Computed values

At the r²SCAN+rVV10 level, Am1 Cl5 Rb2 (Pnma, #62) shows a magnetic moment at the Am site of 5.76 μ_B.